SrTi2O5 (space group Cmcm), n-type carriers by r²SCAN with spin–orbit coupling -> (PF/τ)_max (300 K) 11 ×10¹⁰ W/(m K² s), (PF/τ)_max (600 K) 19 ×10¹⁰ W/(m K² s), (PF/τ)_max (900 K) 25 ×10¹⁰ W/(m K² s)